Task: estimate the r2SCAN result for BaCo<sub>2</sub>Fe<sub>2</sub>P<sub>4</sub>Sr (C222) (SL with (m, n) = (2, 2)).
Answer: mean Sr–neighbor distance (20 nearest neighbors) 3.476 angstrom